r2SCAN+rVV10 shifted to the HSE06 gap predicts that Sb2Te2S (R-3m) has a calculated excess of the optical onset over the energy gap of 0.38 eV, a photon energy hν at the 10 per micron onset of direct absorption of 1.27 eV, a linear absorption coefficient (direct transitions, 589 nm) of 69 per μm and a theoretical maximum power conversion efficiency of a 0.5 μm thick solar cell from direct absorption of 10.7 %.